rhombohedral BaZnF4 (R-3m, #166); PBEsol; unit-cell volume (hexagonal axes) 266.8 Å³; number of atoms in the cell 18
monoclinic Re4S3Se2Te3 (Cm, #8); PBE+D3(BJ); unit-cell volume 478.8 Å³; number of formula units Z 2; volume per atom 19.95 Å³
AlB2-type ScB2; PBEsol; unit-cell volume 29.57 Å³; number of atoms in the cell 3
hexagonal TaMo2C3 (P-6m2, #187); SevenNet-l3i5 (machine-learned potential); unit-cell volume 129.2 Å³; number of atoms in the cell 12; volume per atom 10.77 Å³
CdZnBe2Te4 (P21); r2SCAN+rVV10; unit-cell volume 424.0 Å³; number of atoms in the cell 16
tetragonal Cd2GeSiAs4 (I-4, #82); WC; unit-cell volume 392.3 Å³; number of formula units Z 2; volume per atom 24.52 Å³
LaYAuZn (F-43m); PET-OMat-S (machine-learned potential); unit-cell volume (Z = 4) 403.4 Å³
cubic AuGeAs (P213, #198); r2SCAN+rVV10; unit-cell volume (12 atoms) 232.6 Å³